Computed values

CuPt6Mg5 (space group No. 71) by r2SCAN -> enthalpy of formation -0.80 eV atom⁻¹
AgCu3 (space group No. 12) by r2SCAN -> smallest copper–copper separation d_min 2.48 angstrom, Cu–Ag nearest-neighbor distance 2.61 angstrom
GaTlSSe (space group No. 186), +1.2% (0001) biaxial strain by rVV10 -> unit cell dimension a 3.969 angstrom, c-axis length 16.11 angstrom, density 5.820 g/cm³, mean distance to the closest neighbouring atom 2.590 angstrom, minimum first-shell distance around Tl 2.690 angstrom, distance from thallium to the furthest atom in its first coordination sphere 2.730 angstrom
SrY6OsBr12 (space group R-3) by r2SCAN+rVV10 -> worst-axis ρ0λ 353 ×10⁻¹⁶ Ω m², transport spin polarization Pt -100 %
Na2MnGeS4 (space group I-4) by HSE06 -> largest local moment 4.31 μ_B, spontaneous magnetization 0.00 T, magnetic energy difference ΔE = E_other − EFM (lowest-energy other order) -5 meV per magnetic atom
AlAs0.125P0.875/In0.1875Ga0.8125As on GaAs(001) by HSE06 + spin-orbit coupling -> conduction band lineup (In0.1875Ga0.8125As measured from AlAs0.125P0.875) 0.107 eV, valence band lineup (AlAs0.125P0.875 measured from In0.1875Ga0.8125As) -0.937 eV, calculated band gap of AlAs0.125P0.875 1.864 eV, calculated band gap of In0.1875Ga0.8125As 1.035 eV
W2NbTaC3 (space group No. 160), substitutional B on the C site (B_C) (site 3 of 3), 1 of 12 replaced by PBEsol -> density of states N(E) averaged over approximately EF ± 0.4 eV 0.421 states/eV per atom
Rh4SrAs12 (space group No. 204), (100) surface by r2SCAN (remark: on the SrAs4 side of (100), next to As and Sr) -> r2SCAN CO2* dissociation barrier 1.65 eV, Ea(CO2(g) dissociative adsorption, r2SCAN) 1.234 eV, TS energy for CO2 bond scission calculated with the r2SCAN meta-GGA 1.23 eV
RhRuSr2Ge2 (space group No. 115) by PBEsol -> unit cell dimension a 4.264 angstrom, c-axis length 7.442 angstrom, density 6.437 g/cm³, mean distance to the closest neighbouring atom 2.709 angstrom
CoNiPd (space group C2/m) by r2SCAN -> magnitude of the Ni quadrupole coupling constant 6.41 MHz, highest NQR transition frequency for Ni 3.42 MHz, principal EFG component Vzz at the Pd site -1.93 ×10²¹ V/m², Pd quadrupolar asymmetry parameter ηQ 0.96, magnitude of the Pd quadrupole coupling constant 30.9 MHz, highest NQR transition frequency for Pd 8.22 MHz
CuK2RbF8 (space group No. 10) by r2SCAN -> m*h (∥ [101]) 48 m0
Rh4YGe2 (space group No. 62) by PBEsol -> median phonon energy weighted by contribution to the resistivity at 77 K 12 meV
NiSiSe3 (space group No. 12) by r2SCAN+rVV10 -> elastic stiffness C44 20.2 GPa, elastic stiffness C55 6.2 GPa, elastic stiffness C66 8.8 GPa, elastic stiffness C15 1.8 GPa, elastic stiffness C25 -1.6 GPa, elastic stiffness C35 -2.7 GPa
WO8P2 (space group No. 62), holes by r2SCAN + spin-orbit coupling (remark: The holes are so heavy that they may hop rather than move in bands, which the calculation assumes) -> max. power factor/τ (T = 300 K) 4.3 ×10¹⁰ W/(m K² s), max. power factor/τ (T = 600 K) 5.3 ×10¹⁰ W/(m K² s), max. power factor/τ (T = 900 K) 5.4 ×10¹⁰ W/(m K² s)
aluminum chloride (space group No. 148) by r2SCAN+rVV10 -> Al–Cl nearest-neighbor distance 2.32 angstrom
calcium peroxide (space group No. 15) by r2SCAN -> single-axis rms displacement u_rms (Ca, 0 K) 0.046 angstrom, single-axis rms displacement u_rms (O, 0 K) 0.059 angstrom